Computed values

Within DFT (r2SCAN), Ti2VIr2CuAl2 in P-4m2, #115 is found to have a CIELAB lightness L* of 76, a redness (a*) of 1, a b* coordinate in CIELAB colour space of -1 and a C* (CIELAB color) of 2.
Ti2Mn3Al in P63/mmc, #194 was studied in DFT (r2SCAN), where its CIELAB lightness L* equals 80, its redness (a*) equals 0.00, its b* coordinate in CIELAB colour space equals 4 and its C* (CIELAB color) equals 4.
Within DFT (r2SCAN), Mg5In3 in Fmmm is found to have a CIELAB lightness L* of 94, a redness (a*) of -2, a b* coordinate in CIELAB colour space of 1 and a C* (CIELAB color) of 2.
Within r2SCAN+rVV10, Sn5Te7 in P-3m1, #164 is found to have a CIELAB lightness L* of 75, a redness (a*) of -4 and a b* coordinate in CIELAB colour space of -5.
MgIrSn in Pnma was studied in DFT (r2SCAN), where its CIELAB lightness L* equals 73, its redness (a*) equals 0.00, its b* coordinate in CIELAB colour space equals 10 and its C* (CIELAB color) equals 10.
Within r2SCAN+rVV10, Ba3Pt2 in R-3m, #166 is found to have a CIELAB lightness L* of 57, a redness (a*) of -1, a b* coordinate in CIELAB colour space of -12 and a C* (CIELAB color) of 12.
Ti2VSi6 in C222, #21 was studied in DFT (r2SCAN), where its CIELAB lightness L* equals 74, its redness (a*) equals 0.00, its b* coordinate in CIELAB colour space equals 3 and its C* (CIELAB color) equals 3.
Within DFT (r2SCAN), ScNbRuRh in F-43m, #216 is found to have a CIELAB lightness L* of 76, a redness (a*) of 1, a b* coordinate in CIELAB colour space of 1 and a C* (CIELAB color) of 1.